SrCa2 (Pmmn) / r2SCAN / volume of the conventional unit cell (Z = 2): 285.7 Å³
TaNb4OsSi2 (tantalum niobium osmium silicide) (#140) / PBE / volume of the unit cell (32 atoms): 532.2 Å³ / volume per atom: 16.63 Å³
Ti2Co5AlB2 (P4/mbm) / r2SCAN / volume of the conventional unit cell (Z = 2): 208.4 Å³
Ge3Sn3N8 (R3) / PBE / conventional cell volume (hexagonal axes): 567.4 Å³ / number of formula units Z: 3
Sn5S4Se (R-3m) / PET-OMAD-S (machine-learned potential) / conventional cell volume (hexagonal axes): 723.9 Å³ / number of formula units Z: 3
YPt5 (F-43m) / r2SCAN / conventional cell volume: 416.9 Å³ / number of atoms in the cell: 24
Na2Fe3O4N (P21) / r2SCAN / unit cell volume (Z = 2): 258.6 Å³
Mg-Zr-Sc-Ru compound MgZr2ScRu2 (#107) / PET-MAD-S 1.6 (machine-learned potential) / unit cell volume (Z = 4): 455.0 Å³
Al4GeSb2Se (#121) / PET-MAD-S 1.6 (machine-learned potential) / volume of the unit cell: 423.7 Å³ / number of formula units Z: 2
Ta2B (I4/mcm) / r2SCAN / cell volume: 163.0 Å³ / number of atoms in the cell: 12
Mn-Co-Al compound MnCoAl (#107) / HSE06 (remark: doubtful) / unit cell volume: 80.61 Å³ / number of atoms in the cell: 6
Y3PAs2 (C2/m) / HSE06 / unit cell volume: 287.4 Å³ / number of atoms in the cell: 12
W-Ru-Ni compound W2RuNi (#25) / r²SCAN-L / unit cell volume (4 atoms): 56.82 Å³
Cu2GeTeS2 (#9) / r²SCANh / cell volume V (Z = 4): 499.4 Å³
Pt-Al compound Pt6Al (#148) / PBEsol / unit cell volume (hexagonal axes): 313.6 Å³ / number of atoms in the cell: 21 / volume per atom: 14.93 Å³
YPt2Ge (P63/mmc) / PET-OMat-S (machine-learned potential) / unit cell volume: 151.8 Å³ / number of atoms in the cell: 8
C18H8N4Te2 (#12) / rVV10 / cell volume V: 703.9 Å³ / number of atoms in the cell: 64
CuInGe2O6 (#146) / r2SCAN / cell volume V (hexagonal axes): 302.5 Å³ / number of formula units Z: 3
Ti-W-Re compound TiWRe (#63) / r2SCAN / cell volume V (Z = 4): 184.3 Å³ / volume per atom: 15.36 Å³
NiSiO4 (#164) / r²SCAN+U / cell volume V (24 atoms): 299.5 Å³ / volume per atom: 12.48 Å³
Ba3SrAu2O4Cl2 (#8) / PBEsol / volume of the conventional unit cell (24 atoms): 581.7 Å³ / volume per atom: 24.24 Å³
Al2O2(C4O4) (#12) / r²SCAN+rVV10 / unit cell volume: 261.6 Å³ / number of formula units Z: 2
BiNO4 (#39) / MACE-MPA-0+D3(BJ) (machine-learned potential) / unit cell volume (24 atoms): 319.8 Å³
CdS (cadmium sulfide) (#186) / PBEsol / cell volume: 397.7 Å³ / number of atoms in the cell: 16 / volume per atom: 24.86 Å³